{"formula": "Ni8Sn intermetallic", "sg": "I4/mmm", "xc": "DFT-LDA", "remark": "doubtful", "unit cell volume (18 atoms) [Å³]": 196.9}
{"formula": "BiAsBr5Cl", "sg": "P-1", "xc": "PBE+D3", "unit cell volume [Å³]": 517.9, "number of formula units Z": 2}
{"formula": "Zn4S2SeTe", "sg": "Pm", "xc": "PBEsol+D3(BJ)", "unit cell volume (8 atoms) [Å³]": 170.6, "volume per atom [Å³]": 21.33}
{"formula": "In4Ga2N3As3", "sg": "P3m1", "xc": "GGA-PBEsol", "unit cell volume [Å³]": 235.2, "number of atoms in the cell": 12}
{"formula": "yttrium gallium chloride YGaCl", "sg": "P-3m1", "xc": "r²SCAN+rVV10", "unit cell volume (Z = 2) [Å³]": 143.1}
{"formula": "Ta2W5 intermetallic", "sg": "R-3m", "xc": "DFT-LDA", "unit cell volume (hexagonal axes, 21 atoms) [Å³]": 333.2, "volume per atom [Å³]": 15.86}
{"formula": "cesium sodium sulfide CsNaS2", "sg": "Imm2", "xc": "GAM", "unit cell volume [Å³]": 310.8, "number of atoms in the cell": 8}
{"formula": "lithium strontium nitride LiSrN", "sg": "P42/mmc", "xc": "r²SCAN+rVV10", "unit cell volume [Å³]": 107.1, "number of atoms in the cell": 6, "volume per atom [Å³]": 17.85}
{"formula": "lanthanum beryllium silicide La2Be31Si2", "sg": "P-3", "xc": "r2SCAN meta-GGA", "unit cell volume [Å³]": 706.3, "number of atoms in the cell": 70, "volume per atom [Å³]": 10.09}
{"formula": "barium magnesium telluride Ba4MgTe5", "sg": "R-3m", "xc": "GGA-PBEsol", "unit cell volume (hexagonal axes, Z = 3) [Å³]": 1147}
{"formula": "magnesium actinium rhenium oxide MgAcReO6", "sg": "P312", "xc": "SevenNet-0 (machine-learned potential)", "unit cell volume [Å³]": 131.2, "number of atoms in the cell": 9}
{"formula": "MoB4 (molybdenum tetraboride)", "sg": "Immm", "xc": "MACE-MPA-0 (machine-learned potential)", "unit cell volume (10 atoms) [Å³]": 86.42}
{"formula": "manganese vanadium nitride MnVN2", "sg": "P4/mmm", "xc": "r2SCAN meta-GGA", "unit cell volume [Å³]": 36.32, "number of atoms in the cell": 4, "volume per atom [Å³]": 9.080}
{"formula": "lead tin selenide PbSnSe3", "sg": "C2", "xc": "MACE-MPA-0 (machine-learned potential)", "unit cell volume (10 atoms) [Å³]": 321.8}
{"formula": "Sr2CrMn2As2O2", "sg": "I4/mmm", "xc": "r2SCAN meta-GGA", "unit cell volume [Å³]": 317.3, "number of formula units Z": 2}
{"formula": "HfPtSn intermetallic", "sg": "F-43m", "xc": "r2SCAN meta-GGA", "unit cell volume [Å³]": 255.4, "number of formula units Z": 4, "volume per atom [Å³]": 21.28}
{"formula": "HgTe (mercury(II) telluride)", "sg": "F-43m", "xc": "HSE06 hybrid DFT", "unit cell volume (8 atoms) [Å³]": 283.5}
{"formula": "FeB2", "sg": "P63/mmc", "xc": "HSEsol", "unit cell volume [Å³]": 43.28, "number of formula units Z": 2, "volume per atom [Å³]": 7.213}
{"formula": "calcium manganese oxide Ca4MnO5", "sg": "C2/m", "xc": "r2SCAN meta-GGA", "unit cell volume (20 atoms) [Å³]": 263.0}
{"formula": "PaUTi intermetallic", "sg": "P-6m2", "xc": "GGA-PBEsol", "unit cell volume [Å³]": 57.12, "number of atoms in the cell": 3}
{"formula": "Zn2NCl", "sg": "Pna21", "xc": "r2SCAN meta-GGA", "unit cell volume (16 atoms) [Å³]": 269.8}
{"formula": "SrCu2Sb2", "sg": "P4/nmm", "xc": "r2SCAN meta-GGA", "unit cell volume [Å³]": 224.3, "number of atoms in the cell": 10, "volume per atom [Å³]": 22.43}
{"formula": "CsCl-type titanium(IV) carbide", "xc": "GGA-PBE", "unit cell volume (2 atoms) [Å³]": 19.94, "volume per atom [Å³]": 9.970}
{"formula": "Mn3Be2N", "sg": "C2/m", "xc": "r²SCAN+rVV10", "unit cell volume [Å³]": 127.7, "number of atoms in the cell": 12, "volume per atom [Å³]": 10.64}
{"formula": "CsAlSiO4", "sg": "P63", "xc": "r2SCAN meta-GGA", "unit cell volume (Z = 2) [Å³]": 226.8, "volume per atom [Å³]": 16.20}
{"formula": "lithium beryllium hydride LiBeH3", "sg": "P-1", "xc": "r2SCAN meta-GGA", "unit cell volume (Z = 6) [Å³]": 243.6}
{"formula": "Ba5Co2Nb2O14", "sg": "P-3m1", "xc": "r²SCAN+U", "unit cell volume (23 atoms) [Å³]": 353.5}
{"formula": "TaTiMo5Pd intermetallic", "sg": "Immm", "xc": "GGA-PBEsol", "unit cell volume [Å³]": 246.8, "number of formula units Z": 2}
{"formula": "nickel indium selenide Ni3In2Se2", "sg": "R-3m", "xc": "HSE06 hybrid DFT", "unit cell volume (hexagonal axes) [Å³]": 361.3, "number of atoms in the cell": 21}
{"formula": "Ba2Mg2As2O", "sg": "I4/mmm", "xc": "SOGGA", "unit cell volume (14 atoms) [Å³]": 319.9}
{"formula": "RuAgCo2Al4 intermetallic", "sg": "I4/mmm", "xc": "PET-OMat-S (machine-learned potential)", "unit cell volume [Å³]": 210.7, "number of formula units Z": 2}
{"formula": "nickel cobalt iridium silicide NiCoIrSi6", "sg": "Imm2", "xc": "GGA-PBEsol", "unit cell volume (18 atoms) [Å³]": 244.8}